formula  space group  theory  remark  result
Ca3Zn4Ga2  C2/m, #12  r2SCAN  -  volume of the conventional unit cell (18 atoms) 380.9 Å³; volume per atom 21.16 Å³
FeBr3  R-3  r2SCAN+rVV10  -  volume of the conventional unit cell (hexagonal axes, 24 atoms) 650.9 Å³; volume per atom 27.12 Å³
NaPd2H2  R-3m, #166  r2SCAN  -  volume of the conventional unit cell (hexagonal axes, 15 atoms) 166.8 Å³; volume per atom 11.12 Å³
Ta6W  R-3  r2SCAN  -  volume of the conventional unit cell (hexagonal axes, 21 atoms) 371.3 Å³
FrFeSn2O6  P-1, #2  r2SCAN+U  -  volume of the conventional unit cell (20 atoms) 374.4 Å³
Y4PS2  C2/m, #12  r2SCAN  -  volume of the conventional unit cell 338.4 Å³; number of formula units Z 2
InScO3  C2/m, #12  RPBE  -  volume of the conventional unit cell (20 atoms) 270.0 Å³
MgGa5O8  F-43m, #216  PBEsol  -  volume of the conventional unit cell 599.8 Å³; number of formula units Z 4
Y4ScP5  I4/m, #87  r2SCAN  -  volume of the conventional unit cell 443.2 Å³; number of formula units Z 2
La2FeGe4  Amm2, #38  r2SCAN  doubtful  volume of the conventional unit cell (14 atoms) 314.1 Å³
Al3BSb4  R3m, #160  r2SCAN+rVV10  -  volume of the conventional unit cell (hexagonal axes, 24 atoms) 635.1 Å³; volume per atom 26.46 Å³
Hf5WCo4  P4/mmm, #123  HSE06  -  volume of the conventional unit cell (Z = 1) 169.3 Å³; volume per atom 16.93 Å³
BaZnPb  P63/mmc, #194  r2SCAN  -  volume of the conventional unit cell (Z = 2) 198.1 Å³
HfZrTi2O8  P422, #89  r2SCAN  -  volume of the conventional unit cell 125.3 Å³; number of formula units Z 1
PdPt3S4  Fmmm, #69  TM  -  volume of the conventional unit cell 589.9 Å³; number of formula units Z 4; volume per atom 18.43 Å³
Si3GeC6  Cm, #8  MACE-MPA-0 (machine-learned potential)  -  volume of the conventional unit cell (20 atoms) 201.7 Å³
Ge8STe7  Pmmm, #47  PET-OMat-S (machine-learned potential)  -  volume of the conventional unit cell (16 atoms) 419.2 Å³
MnCr5  Cmmm, #65  PBEsol  -  volume of the conventional unit cell 132.0 Å³; number of atoms in the cell 12
RbK2LaCl6  R3  PBEsol  -  volume of the conventional unit cell (hexagonal axes) 1054 Å³; number of atoms in the cell 30
Sr2Ag2Al  Immm, #71  HSE06  -  volume of the conventional unit cell (10 atoms) 278.8 Å³
Pb4CGe3  Amm2, #38  LDA  -  volume of the conventional unit cell 462.5 Å³; number of formula units Z 2
CdHgZnSe3  Imm2, #44  revPBE  -  volume of the conventional unit cell 350.3 Å³; number of atoms in the cell 12
CaNi3Se4  P-6m2  r2SCAN  -  volume of the conventional unit cell (80 atoms) 1466 Å³
CuFeRh2O5  P-6m2  r2SCAN+U  -  volume of the conventional unit cell (9 atoms) 102.0 Å³; volume per atom 11.33 Å³